DD-RSH-CAM gives a lithium substitutional on strontium (Li$_{\mathrm{Sr}}$) in perovskite SrSnO$_3$ (Pnma) an E(+/0) - E$_{VBM}$ of 1.53 eV, an E$_{CBM}$ - E(+/0) of 3.32 eV, an E(0/-) - E$_{VBM}$ of 1.65 eV and an E$_{CBM}$ - E(0/-) of 3.20 eV.
HSE06 predicts that a nitrogen substitutional on tellurium (N$_{\mathrm{Te}}$) in KLaTe$_2$ (R$\bar{3}$m) (remark: further charges may be stable) has an E(2+/+) - E$_{VBM}$ of 0.08 eV, an E$_{CBM}$ - E(2+/+) of 2.13 eV, an E(+/-) - E$_{VBM}$ of 0.37 eV and an E$_{CBM}$ - E(+/-) of 1.83 eV.
DD-RSH-CAM gives O vacancy in LaY7O12 (C2/c) (site 8f at 0.13 0.36 0.03) an E(-/2-) - E$_{VBM}$ of 6.46 eV and an E$_{CBM}$ - E(-/2-) of 0.46 eV.
r2SCAN with HSE06 band edges gives Sn on Sb's site in YNiSb (F-43m) an E(0/-) - E$_{VBM}$ of 0.02 eV and an E$_{CBM}$ - E(0/-) of 0.42 eV.
r2SCAN predicts that In on Ge's site next to In on Ge's site in diamond-cubic Ge (Fd-3m) has an E(0/-) - E$_{VBM}$ of 0.13 eV and an E(-/2-) - E$_{VBM}$ of 0.43 eV.
r2SCAN with HSE06 band edges predicts that interstitial hafnium (Hf$_{\mathrm{i}}$) in Ca$_2$Hf$_7$O$_{16}$ (R$\bar{3}$) has an E(4+/3+) - E$_{VBM}$ of 3.44 eV, an E$_{CBM}$ - E(4+/3+) of 2.54 eV, an E(3+/2+) - E$_{VBM}$ of 3.92 eV, an E$_{CBM}$ - E(3+/2+) of 2.05 eV, an E(2+/+) - E$_{VBM}$ of 4.31 eV and an E$_{CBM}$ - E(2+/+) of 1.67 eV.
r2SCAN predicts that Mg on Hf's site next to Ti on Hf's site in HfO2 (Pca21) (remark: the host may rearrange around Mg_Hf–Ti_Hf(+1); a lower state of Mg_Hf–Ti_Hf(+1) may be missing; the host may rearrange around Mg_Hf–Ti_Hf(0)) has an E(+/0) - E$_{VBM}$ of 0.02 eV.
HSE06 gives an yttrium substitutional on aluminum paired with a nitrogen vacancy (Y$_{\mathrm{Al}}$–V$_{\mathrm{N}}$) in AlN an E(0/-) - E$_{VBM}$ of 4.36 eV, an E$_{CBM}$ - E(0/-) of 1.24 eV, an E(-/2-) - E$_{VBM}$ of 5.15 eV and an E$_{CBM}$ - E(-/2-) of 0.45 eV.
HSE06 predicts that an interstitial hydrogen atom (H$_{\mathrm{i}}$) in TaVO$_5$ (P2$_1$/c) (remark: further charges may be stable) has an E(+/0) - E$_{VBM}$ of 3.11 eV and an E$_{CBM}$ - E(+/0) of 0.50 eV.
r2SCAN with HSE06 band edges gives a dysprosium substitutional on zinc (Dy$_{\mathrm{Zn}}$) in ZnAlAsSe (R3m) (remark: 4f levels left out) an E(+/-) - E$_{VBM}$ of 2.22 eV and an E$_{CBM}$ - E(+/-) of 0.20 eV.
HSE06 predicts that an interstitial hydrogen atom (H$_{\mathrm{i}}$) in hexagonal La$_2$O$_3$ (P$\bar{3}$m1) has an E(+/-) - E$_{VBM}$ of 3.34 eV and an E$_{CBM}$ - E(+/-) of 1.97 eV.
r2SCAN with HSE06 band edges predicts that Sn on In's site in Cu2In2SeS3 (C2) has an E(+/0) - E$_{VBM}$ of 1.05 eV and an E$_{CBM}$ - E(+/0) of 0.03 eV.
HSE06 gives a sulfur vacancy (V$_{\mathrm{S}}$) in Sr$_2$ZnS$_3$ (Pnma) (Wyckoff position 4c at (0.37, 0.25, 0.57)) (remark: further charges may be stable) an E(2+/+) - E$_{VBM}$ of 1.81 eV, an E$_{CBM}$ - E(2+/+) of 1.57 eV, an E(+/0) - E$_{VBM}$ of 1.88 eV and an E$_{CBM}$ - E(+/0) of 1.50 eV.
DD-RSH-CAM gives interstitial H in chalcopyrite Ga2AsP (I-42d) an E(+/-) - E$_{VBM}$ of 1.16 eV and an E$_{CBM}$ - E(+/-) of 0.97 eV.
DD-RSH-CAM gives N vacancy in orthorhombic MgSiN2 (Pna21) (site 4a at 0.11 0.16 0.42) an E(0/-) - E$_{VBM}$ of 4.94 eV, an E$_{CBM}$ - E(0/-) of 1.51 eV, an E(-/2-) - E$_{VBM}$ of 6.23 eV and an E$_{CBM}$ - E(-/2-) of 0.22 eV.
r2SCAN with HSE06 band edges predicts that a phosphorus vacancy (V$_{\mathrm{P}}$) in luzonite-type In$_{0.25}$Ga$_{0.75}$P has an E(3+/+) - E$_{VBM}$ of 0.03 eV, an E$_{CBM}$ - E(3+/+) of 2.01 eV, an E(+/0) - E$_{VBM}$ of 1.00 eV, an E$_{CBM}$ - E(+/0) of 1.04 eV, an E(0/-) - E$_{VBM}$ of 1.22 eV and an E$_{CBM}$ - E(0/-) of 0.82 eV.